formula & symmetry & case & functional & remark & result \\
\hline
TlAgF4 & P2_1/c & - & HSE06 & - & calculated minimum direct band gap 1.20 eV; calculated E_gap with SO coupling 1.16 eV \\
CaY2F8 & C2/m & - & r²SCAN & - & calculated minimum direct band gap 7.88 eV \\
Li3Er2ScSe6 & C2/m & - & r²SCAN & 4f levels left out & calculated minimum direct band gap 2.36 eV \\
KAg2Br3 & Pmmn & - & HSE06 & - & calculated minimum direct band gap 3.39 eV; calculated E_gap with SO coupling 2.89 eV \\
β-Ge3N4 & P6_3/m & - & HSE06 & - & calculated minimum direct band gap 3.74 eV \\
Ge0.857Pb0.143Te & R3m & statistically disordered mixed crystal & HSE06 & - & calculated minimum direct band gap 1.10 eV; calculated bowing constant of the band gap -0.38 eV \\
GaAlN2 & P3m1 & - & HSE06 & - & calculated minimum direct band gap 4.21 eV; calculated E_gap with SO coupling 4.20 eV \\
KPbBrF2 & Cmcm & - & r²SCAN & - & calculated minimum direct band gap 4.75 eV; calculated E_gap with SO coupling 4.07 eV \\